EAM (force field) run on Ti-Mo-Al compound TiMoAl₆ [C2/m] (remark: doubtful: it relaxed to a cell whose proportions differ from the given one's by over 8%) finished: unit cell volume = 272.1 Å³, number of formula units Z = 2
r2SCAN run on Y-Mg-Pt-Al compound YMg₂Pt₄Al [R-3m] finished: unit cell volume (hexagonal axes) = 407.8 Å³, number of atoms in the cell = 24
LDA run on Ba3Sc4O9 [R-3m] finished: unit cell volume (hexagonal axes, 48 atoms) = 659.4 Å³
optB86b-vdW run on Ba-Al compound BaAl₄ [I4/mmm] finished: unit cell volume (Z = 2) = 234.9 Å³, volume per atom = 23.49 Å³